DFT results

Compound  Space group  Functional  Result
Rb6PoO6  R-3, No. 148  r²SCAN  nearest neighbours (Po–O) 2.10 Å; nearest neighbours (Rb–O) 2.73 Å
Li2ScTiS4  P2/m, No. 10  r²SCAN  nearest neighbours (Ti–S) 2.51 Å; nearest neighbours (Sc–S) 2.56 Å; nearest neighbours (Li–S) 2.59 Å
CaAl2O(BO3)2  R-3c  r²SCAN  nearest neighbours (B–O) 1.37 Å; nearest neighbours (Al–O) 1.68 Å; nearest neighbours (Ca–O) 2.38 Å
MoPt2Au  P4/mmm  r²SCAN  nearest neighbours (Mo–Pt) 2.72 Å; nearest neighbours (Au–Au) 2.80 Å
Zr6MoRu5  Cmmm, No. 65  r²SCAN  nearest neighbours (Zr–Ru) 2.82 Å; nearest neighbours (Zr–Mo) 2.83 Å
TaNb2Si6  C222, No. 21  r²SCAN  nearest neighbours (Si–Si) 2.55 Å; nearest neighbours (Nb–Si) 2.60 Å; nearest neighbours (Ta–Si) 2.61 Å
K2ZrSe3  Cmcm, No. 63  r2SCAN+rVV10  nearest neighbours (Zr–Se) 2.46 Å; nearest neighbours (K–Se) 3.28 Å
Rb2CuVS4  Fddd, No. 70  r2SCAN+rVV10  nearest neighbours (V–S) 2.17 Å; nearest neighbours (Cu–S) 2.28 Å; nearest neighbours (Rb–S) 3.34 Å
MnInHfS3  Cmcm  r²SCAN  nearest neighbours (Mn–S) 2.38 Å; nearest neighbours (Hf–S) 2.54 Å; nearest neighbours (In–S) 3.02 Å
NiRh2Pt  I4/mmm, No. 139  r²SCAN  nearest neighbours (Ni–Pt) 2.66 Å; nearest neighbours (Rh–Rh) 2.66 Å
K8HBr3Cl4  R-3m, No. 166  r2SCAN+rVV10  nearest neighbours (K–H) 3.10 Å; nearest neighbours (K–Cl) 3.11 Å; nearest neighbours (K–Br) 3.21 Å
Cu5Au6Zn  P2/m, No. 10  r²SCAN  nearest neighbours (Cu–Au) 2.69 Å; nearest neighbours (Au–Zn) 2.70 Å